Simulation summary

formula & symmetry & method & remark & energy relative to the P63/mmc structure [meV/atom] \\
\hline
SrPd$_{2}$In & R-3m, No. 166 & WC & doubtful: it includes the strain energy of another functional's geometry & 5.58 \\
beta-YAl3 & R-3m & PET-OMat-S (machine-learned potential) & - & 0.24 \\